Cu4Au2Al [I4/mmm] by r2SCAN meta-GGA -> V/N 15 Å^3/atom
C11H12ClN3S2 [P-1] by r2SCAN+rVV10 -> rigidity modulus 4.8 GPa, Young modulus 12.7 GPa, Poisson ratio (ν) 0.33, crystallographic density Dx 1.54 g/cm3, K 11.5 GPa, universal elastic anisotropy index 2.2
BaPd(SeO3)2 [C2/c] by r2SCAN meta-GGA -> highest longitudinal-optic (LO) polar mode frequency 844 cm-1
La2ScAl3 [R-3m] by r2SCAN meta-GGA -> reflectivity for light of wavelength 450 nm 60 %, reflectivity for light of wavelength 550 nm 58 %, reflectivity for light of wavelength 633 nm 62 %, reflectivity for light of wavelength 650 nm 62 %